{"compound": "PbLi₂GeSe₄ (100) surface", "space_group": "I4̄2m, No. 121", "system": "10.3 Å thick layer", "method": "optPBE-vdW", "remark": "doubtful: it includes the strain energy of another functional's geometry", "surface energy per unit area [J/m²]": 0.43}
{"compound": "Zn₃Ni₂Ca (0001) surface", "space_group": "P6/mmm, No. 191", "system": "spin polarization neglected", "method": "r2SCAN meta-GGA", "surface energy per unit area [J/m²]": 1.39}
{"compound": "Mn₂YSi₂ (101) surface", "space_group": "I4/mmm, No. 139", "system": "terminated by half a plane of Y over Mn", "method": "r2SCAN meta-GGA", "surface energy per unit area [J/m²]": 1.92}
{"compound": "Bi₂SrLi₂ (001) surface", "space_group": "P4/nmm, No. 129", "method": "r2SCAN meta-GGA", "surface energy per unit area [J/m²]": 0.43}
{"compound": "NiErB₄ (010) surface", "space_group": "Pbam, No. 55", "system": "terminated by 2 B over Er", "method": "r2SCAN meta-GGA", "surface energy per unit area [J/m²]": 2.88}
{"compound": "ZnWO4", "space_group": "P-43m", "system": "(311) surface", "method": "r2SCAN meta-GGA", "remark": "may be polar", "surface energy per unit area [J/m²]": 0.76}
{"compound": "FeB-type PtNd (001) surface", "system": "terminated by PtNd over PtNd", "method": "r2SCAN meta-GGA", "surface energy per unit area [J/m²]": 1.12}
{"compound": "ThGd₂CaAs₄ (011̄8) surface", "space_group": "R3̄m, No. 166", "method": "r2SCAN+rVV10", "surface energy per unit area [J/m²]": 0.88}
{"compound": "ZrBe₂GeN₄ (103) surface", "space_group": "I4̄2m, No. 121", "method": "r2SCAN meta-GGA", "surface energy per unit area [J/m²]": 1.89}
{"compound": "GaInTeO₆ (101̄0) surface", "space_group": "P3̄1c, No. 163", "method": "r2SCAN meta-GGA", "surface energy per unit area [J/m²]": 1.28}
{"compound": "D8m Mo₅Si₃ (210) surface", "method": "r2SCAN meta-GGA", "surface energy per unit area [J/m²]": 2.61}
{"compound": "Sr2LaCu2GaO7", "space_group": "Ima2", "system": "(100) surface, ending in half a plane of La over 2 O", "method": "r2SCAN meta-GGA", "remark": "The ionisation energy lies outside the usual range, so it may be wrong", "surface energy per unit area [J/m²]": 1.62}